DFT results

compound; space group; case; method; remark; result
PbTiP2O8; C2/c; -; r²SCAN; -; "shear modulus G 42.6 GPa; elastic modulus (E) 104 GPa; ν 0.22; volumetric mass density 4.61 g/cm³; hydrostatic bulk modulus 57.2 GPa; universal anisotropy index A^U 0.70"
Rb2TlNp2O7; P-1; -; r²SCAN+U; -; cell volume per atom 17.7 Å³/atom
Mg4SrBa3F16; Cm; -; r²SCAN; -; "5p orbital population per Ba atom (occupied states) 5.9; centroid of the occupied Ba 5p PDOS (E_VBM = 0) -8.27 eV; 2p orbital population per F atom (occupied states) 5.8; centroid of the occupied F 2p PDOS (E_VBM = 0) -1.17 eV"
ordered Sb2Se0.75S2.25; P-1; antisite S on the Sb sublattice (SSb), 2i site at (0.36, 0.17, 0.47), under the growth conditions most favorable for the defect; r²SCAN+rVV10 with HSE06 band edges; -; formation energy ΔEf with the Fermi level at the center of the bandgap 0.72 eV
PdSrTeO6; P312; -; r²SCAN; -; "Fröhlich α (electrons) 3.53; polaron binding energy for electrons 177 meV; e⁻ polaron eff. mass 5.4 m_0; Fröhlich α (holes) 4.20; binding energy of the hole polaron 218 meV; hole effective mass including the polaron correction 11 m_0"
Ti3GeCN; P-3m1; -; r²SCAN; -; "mean Ti Bader volume 8.8 Å^3; mean Ge Bader volume 21.1 Å^3; mean C Bader volume 12.5 Å^3; mean N Bader volume 11.6 Å^3"
MnPd14Au; P4/mmm; -; r²SCAN; -; "elastic stiffness constant C11 269 GPa; elastic stiffness constant C12 102 GPa; elastic stiffness constant C13 158 GPa; elastic stiffness constant C33 217 GPa; elastic stiffness constant C44 78.4 GPa; elastic stiffness constant C66 32.1 GPa"
SrMg2S3; P-3m1; Ni on Mg's site; r²SCAN with HSE06 band edges; -; "number of unpaired electrons in the +2 charge state 0.00; number of unpaired electrons in the +1 charge state 1; number of unpaired electrons in the 0 charge state 2; number of unpaired electrons in the -1 charge state 1; number of unpaired electrons in the -2 charge state 0.00"
Ba0.39Al0.34Si0.27O1.44 glass; -; -; r²SCAN+rVV10; a learned potential made the glass; "gravimetric density 4.035 g/cm³; elastic modulus (E) 63.805 GPa; avg. CN of cations 5.419; average nearest-neighbor bond length 2.303 Å; formation energy per atom (E_form) -3.229 eV/atom"
W2SeO5; I4/mmm; -; HSE06; -; formation enthalpy -1.49 eV/atom
ordered In0.5Ga0.5Sb(001) surface; I-42d; top layer a half-occupied layer of Sb, then InGa, from the bulk band edges; r²SCAN+rVV10; -; conduction band minimum below the vacuum level 4.40 eV
MnMgBaF7; P21/c; -; r²SCAN+U; -; "average Bader charge of Ba 1.77 e; average Bader charge of Mg 1.79 e; average Bader charge of Mn 2.05 e; average Bader charge of F -0.80 e"
orthorhombic perovskite OsSrO3(001) surface; -; top layer 2 O, then O; r²SCAN; -; outward displacement of the outermost O atoms relative to the slab centre 0.02 Å
SrCaMnWO6; F-43m; -; r²SCAN+U; -; "energy above hull (E_hull) 95 meV atom⁻¹; volumetric mass density 5.99 g/cm³"
PtPd4Ni; C2/m; -; r²SCAN; -; "elastic stiffness constant C11 312 GPa; elastic stiffness constant C12 147 GPa; elastic stiffness constant C13 128 GPa; elastic stiffness constant C22 291 GPa; elastic stiffness constant C23 141 GPa; elastic stiffness constant C33 298 GPa"
P42/mnm IrO2(110) on top of P42/mnm GeO2(100); -; -; r²SCAN+rVV10; this method failed a lab check: work of separation; ideal work of separation (W_sep) 1.11 J/m²
AgTa2Te4; Pm; -; r²SCAN+rVV10; -; B0 59 GPa
Sr2SbBr; I41/amd; -; r²SCAN; -; cell volume per atom 36.6 Å³/atom
AuCuF6; P21/c; -; r²SCAN shifted to the HSE06 gap; -; "static index of refraction (electronic only) 3.32; high-frequency dielectric constant 11.0; refractive index at 589 nm 1.76; long-wavelength birefringence 0.089; 589 nm birefringence 0.056; photon energy at which the direct absorption coefficient reaches 1 μm⁻¹ 1.44 eV"
Ga5Pd3La2; Ibam; -; r²SCAN; -; "La-5d N(EF) per eV per La atom 0.83; La-4f N(EF) per eV per La atom 0.099; Pd-4d N(EF) per eV per Pd atom 0.31; Ga-4s N(EF) per eV per Ga atom 0.041; Ga-4p N(EF) per eV per Ga atom 0.47"
Co3Cr; I4/mmm; +1% isotropic strain within the (001) plane; GGA-PBEsol; doubtful; magnetization M 0.39 Bohr magnetons per atom
V5Cs2O13; I4mm; -; HSE06; -; "high-frequency dielectric constant 3.28; index of refraction 1.81; double refraction 0.145; below-bandgap Fresnel reflectance 0.083; electronic polarizability 36.9 Å³ per formula unit"
ZnCaSi2N4; I-4; -; GW (G0W0@HSE06); -; calculated bandgap energy 4.61 eV
ordered Zr0.5Ti0.5Te2; C2/m; at 2 GPa; LAK; -; N(E) within ~0.2 eV of EF 0.308 states/eV per atom